Within r2SCAN, Rb4Pd2AsP3 (space group Pm) is found to have a volume of the conventional unit cell of 294.7 Å³ and a number of formula units Z of 1.
Within r2SCAN, CaSrF2 (space group R-3m) is found to have a volume of the conventional unit cell (hexagonal axes) of 267.9 Å³, a number of formula units Z of 3 and a volume per atom of 22.33 Å³.
Within r2SCAN+rVV10, HfF3 (hafnium(III) fluoride) (space group No. 221) is found to have a volume of the conventional unit cell of 71.84 Å³, a number of atoms in the cell of 4 and a volume per atom of 17.96 Å³.
Within MACE-MPA-0 (machine-learned potential), CaMgAl2O5 (space group Cm) is found to have a volume of the conventional unit cell of 394.7 Å³, a number of formula units Z of 4 and a volume per atom of 10.96 Å³.
Within MACE-MPA-0 (machine-learned potential), Nb2HfO6 (space group C2/c) is found to have a volume of the conventional unit cell of 450.6 Å³, a number of atoms in the cell of 36 and a volume per atom of 12.52 Å³.
K4RhO4 (space group No. 87) was studied in r2SCAN, where its volume of the conventional unit cell (Z = 2) equals 326.9 Å³.
Co3Ni5 (space group No. 187) was studied in r2SCAN, where its volume of the conventional unit cell equals 84.64 Å³, its number of atoms in the cell equals 8 and its volume per atom equals 10.58 Å³.
Within PBE+U, Rb2Mn6O7 (space group No. 136) is found to have a volume of the conventional unit cell of 460.2 Å³ and a number of atoms in the cell of 30.
SrSnBi2 (space group No. 122) was studied in r2SCAN+rVV10, where its volume of the conventional unit cell (Z = 4) equals 611.0 Å³.
Within PBE, diamond cubic elemental silicon is found to have a volume of the conventional unit cell of 164.2 Å³, a number of atoms in the cell of 8 and a volume per atom of 20.52 Å³.
PrNiSi2 (space group Cmcm) was studied in r2SCAN, where its volume of the conventional unit cell (16 atoms) equals 279.4 Å³ and its volume per atom equals 17.46 Å³.
GeZnO2 (space group No. 156) was studied in PBE, where its volume of the conventional unit cell equals 62.58 Å³ and its number of formula units Z equals 1.
Within r2SCAN, fluorite-type lutetium dihydride (space group No. 225) is found to have a volume of the conventional unit cell of 124.4 Å³ and a number of formula units Z of 4.
Within MACE-MPA-0 (machine-learned potential), Sr2PdAg (space group No. 123) is found to have a volume of the conventional unit cell of 113.2 Å³ and a number of formula units Z of 1.
Nb4Ge2BC (space group No. 149) was studied in PBEsol, where its volume of the conventional unit cell equals 342.7 Å³ and its number of formula units Z equals 3.
Within r2SCAN+D3(BJ), ScBi4SbTe9 (space group Cm) is found to have a volume of the conventional unit cell of 1017 Å³ and a number of formula units Z of 2.
Within PBEsol, TaPt2 (space group No. 62) is found to have a volume of the conventional unit cell of 187.7 Å³ and a number of formula units Z of 4.
Within rVV10, ordered MgTe0.375Se0.625 (space group No. 8) is found to have a volume of the conventional unit cell (32 atoms) of 945.6 Å³.
Within PBEsol+D3(BJ), B3P2As (space group No. 156) is found to have a volume of the conventional unit cell of 71.90 Å³ and a number of atoms in the cell of 6.
Within LAK, Sr2ZnSn2OS6 (space group No. 113) is found to have a volume of the conventional unit cell (24 atoms) of 615.1 Å³.
Within optPBE-vdW, LaScCu2O2Te2 (space group No. 99) is found to have a volume of the conventional unit cell of 153.9 Å³ and a number of atoms in the cell of 8.
Sr4Mn3O9 (space group Imm2) was studied in r2SCAN+U, where its volume of the conventional unit cell equals 421.4 Å³ and its number of atoms in the cell equals 32.
La6C2BiSb (space group Fm-3m) was studied in r2SCAN+SOC, where its volume of the conventional unit cell equals 1129 Å³, its number of formula units Z equals 4 and its volume per atom equals 28.24 Å³.
Within r2SCAN, Pd2Pt9Sb (space group P4/mmm) is found to have a volume of the conventional unit cell of 187.3 Å³ and a number of formula units Z of 1.